Task: estimate the DFT (r2SCAN) result for Ca2 O4 Sn1 [Pbam, orthorhombic] (remark: no self-trapped carrier was found).
Answer: energy gain on self-trapping of an excess electron 0.00 eV